DFT results

We ran r2SCAN+rVV10 on GeOSe (P21/c) and found that its electron affinity E_EA of the free-standing monolayer is 3.46 eV, its layer thickness d (between outermost atomic centres) is 4.90 Å, its basal spacing of the crystal is 7.33 Å and its shortest interlayer contact is 3.52 Å.

We ran DFT-r2SCAN on orthorhombic Zr3Mn2Ga6 (Pmmn) and found that its compression modulus is 103 GPa.

When monoclinic Li2Ag2MgF6 (C2/m) is calculated with DFT-r2SCAN, the distance between the nearest magnesium and fluorine atoms is 1.97 Å, the distance between the nearest lithium and fluorine atoms is 2.00 Å and the distance between the nearest silver and fluorine atoms is 2.41 Å.

When monoclinic Ba2LaSbO6 (C2/m) is calculated with DFT-r2SCAN, the computed E_g^dir (with SOC) is 4.83 eV.

When cubic YPd4Ag (F-43m) is calculated with DFT-PBEsol, the compression modulus is 149 GPa.

When monoclinic Tl2HfS3 (P2_1/m) is calculated with DFT-r2SCAN, the formation energy per atom is -1.18 eV atom⁻¹.

When CrSiTe3 (R-3) is calculated with r2SCAN+rVV10, the conduction-band density-of-states effective mass is 1.1 m_e, the effective density of states in the conduction band at 300 K is 2.7e+19 cm^-3, the ΔE to next CB (same spin) is 0.44 eV, the E_CBM(opposite spin) − E_CBM is 0.35 eV, the effective mass of a hole (m*_h) is 0.60 m_e and the m*_DOS,h is 1.6 m_e.

We ran DFT-r2SCAN on tetragonal NaCdInF6 (P4_2nm) and found that its distance between the nearest indium and fluorine atoms is 2.08 Å, its distance between the nearest cadmium and fluorine atoms is 2.21 Å and its distance between the nearest sodium and fluorine atoms is 2.24 Å.

When orthorhombic Ca2PtGeSi2 (Fmmm) is calculated with DFT-r2SCAN, the g(E_F) is 0.32 per eV per atom.

We ran DFT-r2SCAN on a neutral Ti vacancy in D022 TiAl3 (I4/mmm) (Ti-rich) and found that its energy of formation is 2.63 eV.

We ran DFT-r2SCAN on tetragonal HfIr5Al4 (P4/mmm) and found that its unit-cell parameter a is 2.974 Å and its unit cell dimension c is 16.00 Å.

We ran DFT-r2SCAN on orthorhombic MgZn2O3 (Imm2) (for T = 300 K) and found that its a-axis lattice thermal conductivity is 40 W m-1 K-1, its lattice thermal conductivity along the b axis is 29 W m-1 K-1 and its LTC along the c-axis is 32 W m-1 K-1.

When positive charge carriers (holes) in cubic PbS2 (Pa-3) is calculated with r2SCAN + SOC (remark: The undoped crystal's own electrons and holes change the coefficient by 10 μV/K or more up to 10¹⁹ per cm³ at 900 K, and the second set's often at heavier doping and lower temperature too. Those values hang on the gap, and on giving electrons and holes the same relaxation time. r2SCAN usually makes a gap too narrow. HSE06 gives these bands a gap of 1.00 eV), the Seebeck coefficient (1e+18 cm⁻³ doping, 900 K) is 361 μV K⁻¹, the Seebeck coefficient (1e+19 cm⁻³ doping, 900 K) is 365 μV K⁻¹, the Seebeck coefficient (1e+20 cm⁻³ doping, 900 K) is 195 μV K⁻¹ and the Seebeck coefficient (1e+21 cm⁻³ doping, 900 K) is 73 μV K⁻¹.

When rhombohedral CsK2PuCl6 (R3) is calculated with r2SCAN+U, the magnetisation μ_0M is 0.16 T.

When tetragonal Sr2EuTl3 (P4/mmm) is calculated with DFT-r2SCAN, the N(E_F) with SOC is 0.60 per eV per atom.

When amorphous Ga11Ge31Se58 (at.%) is calculated with r2SCAN+rVV10 (remark: a learned potential made the glass), the mean Born effective charge (BEC) on gallium atoms is 2.43 e, the mean Born effective charge (BEC) on germanium atoms is 2.30 e and the mean Born effective charge (BEC) on selenium atoms is -1.69 e.